DFT results

With SevenNet-l3i5 (machine-learned potential), we obtain for ordered Sn0.7Si0.3 in #160 a volume of the unit cell (hexagonal axes) of 935.8 Å³, a number of atoms in the cell of 30 and a volume per atom of 31.19 Å³.

With r2SCAN meta-GGA, we obtain for LaYLuScO6 in R3 a cell volume (hexagonal axes, 30 atoms) of 476.8 Å³.

With DFT (PBE), we obtain for TiCsF4 in #123 a unit cell volume (Z = 1) of 109.9 Å³.

Calculations on monoclinic hafnium oxide in #14 with DFT-LDA yield a cell volume V of 132.4 Å³ and a number of atoms in the cell of 12.

With MACE-MPA-0 (machine-learned potential), we obtain for V4AgLuO12 in #2 a volume of the conventional unit cell of 284.5 Å³ and a number of atoms in the cell of 18.

With MACE-MPA-0 (machine-learned potential), we obtain for SnHfSiGeO8 in #119 a conventional cell volume of 274.1 Å³ and a number of formula units Z of 2.

With r2SCAN meta-GGA, we obtain for Ir17FeMg36 in #123 a cell volume (54 atoms) of 901.3 Å³.

With r2SCAN meta-GGA, we obtain for AlIn4PAs4 in #119 a conventional cell volume of 534.2 Å³, a number of formula units Z of 2 and a volume per atom of 26.71 Å³.

With DFT (PBEsol), we obtain for WLi3O3F3 in #146 a conventional cell volume (hexagonal axes) of 308.8 Å³, a number of atoms in the cell of 30 and a volume per atom of 10.29 Å³.

Calculations on HgCu2SiSeTe3 in #8 with AM05 yield a unit cell volume of 429.1 Å³ and a number of formula units Z of 2.

With rev-vdW-DF2, we obtain for boron antimonide in #42 a cell volume V (8 atoms) of 185.7 Å³.

With r2SCAN+rVV10, we obtain for C8H6N2S6 in #14 a cell volume of 583.0 Å³ and a number of formula units Z of 2.